DFT results

At the r2SCAN level, boron arsenide (110) with a PdSn overlayer shows an interface energy of 1.52 J m-2.
According to r2SCAN with HSE06 band edges, strontium-site lanthanum in strontium tellurate (No. 60) (at the defect's most favorable μ limit) has a defect formation enthalpy with the Fermi energy at midgap of -0.35 eV.
At the r2SCAN+rVV10 level, Fm-3m NbC(100) on F-43m CdTe(110) shows a shortest interatomic distance across the interface of 2.47 Å and an interface dipole potential step ΔV of -0.73 eV.
At the TASK level, ordered In<sub>2</sub>Se<sub>0.5</sub>S<sub>0.5</sub> (No. 166) shows a calculated energy band gap of 0.00 eV.
According to r2SCAN, Er<sub>3</sub>Ga<sub>8</sub>Ir<sub>3</sub> (No. 71) has a 400–700 nm absorption cross section per volume of a sphere in water in the small-particle limit of 12 μm²/μm³ and a 700–1350 nm absorption cross section per volume of a sphere in water in the small-particle limit of 5.7 μm²/μm³.
At the r2SCAN level, ordered Mg<sub>0.5</sub>Cd<sub>0.25</sub>Zn<sub>0.25</sub>S (No. 121) shows an absolute value of the nuclear quadrupole coupling constant of sulfur of 6.06 MHz and a highest zero-field quadrupole resonance frequency of the S nuclei of 3.48 MHz.
At the r2SCAN level, Ni<sub>4</sub>TaTi (No. 123) shows a plasma frequency ω<sub>p</sub> of 3.96 eV, an rms Fermi velocity ⟨v_F²⟩^(1/2) of 4.48 ×10⁵ m/s, a bulk resistivity × electron mean free path of 14.9 ×10⁻¹⁶ Ω m², a lowest plasma frequency ω<sub>p</sub> of 2.70 eV, a largest intraband plasma frequency of 4.46 eV and a best-axis ρλ of 11.7 ×10⁻¹⁶ Ω m².
According to r2SCAN, HfPRh (No. 62) has a 400–700 nm absorption cross section per volume of a sphere in water in the small-particle limit of 11 μm²/μm³ and a 700–1350 nm absorption cross section per volume of a sphere in water in the small-particle limit of 2.4 μm²/μm³.